First-principles data

| crystal | space group | functional | result |
|---|---|---|---|
| orthorhombic TiWO2F6 | Amm2, No. 38 | r2SCAN+rVV10 | volume of the unit cell 243.4 Å³; number of atoms in the cell 20 |
| orthorhombic In2SeBr3Cl | Fmm2, No. 42 | DFT-r2SCAN | unit-cell volume (Z = 4) 950.2 Å³ |
| V5Ru6Zn | Cmmm | DFT-PBEsol | cell volume V (Z = 2) 313.7 Å³ |
| tetragonal Os2SiB2 | I4/mmm, No. 139 | DFT-r2SCAN | unit-cell volume (Z = 2) 105.7 Å³ |
| cubic magnesium orthosilicate (Mg2SiO4) | Fd-3m, No. 227 | DFT-HSE06 | conventional cell volume 523.6 Å³; number of atoms in the cell 56 |
| ZrTi3Rh4 | Cmmm | DFT-r2SCAN | unit cell volume 246.1 Å³; number of formula units Z 2; volume per atom 15.38 Å³ |
| B2 LaIn | - | DFT-r2SCAN | volume of the unit cell 62.00 Å³; number of formula units Z 1 |
| IrSbTe | P213 | r2SCAN+rVV10 | unit cell volume (12 atoms) 265.1 Å³ |
| Fe2Pd | I4/mmm | MACE-MPA-0 (machine-learned potential) | unit cell volume (6 atoms) 80.61 Å³; volume per atom 13.44 Å³ |
| tetragonal Sr2CdAl7 | P-4m2, No. 115 | DFT-r2SCAN | cell volume (Z = 1) 225.4 Å³; volume per atom 22.54 Å³ |
| cubic strontium stannate | - | DFT-r2SCAN | cell volume 67.09 Å³; number of formula units Z 1; volume per atom 13.42 Å³ |
| tetragonal HgInGaS4 | I-4, No. 82 | DFT-r2SCAN | cell volume (Z = 2) 348.2 Å³; volume per atom 24.87 Å³ |